Simulation summary

V3Sb2S6 (P63/mcm) was studied in r²SCAN, where its DOS at E_F equals 0.25 per eV per atom.
Within r²SCAN+rVV10, WTeS on WTe2 is found to have an interface binding energy of 17.9 meV/Å^2, an interlayer distance of 3.62 Å and an interfacial dipole of 0.137 eV.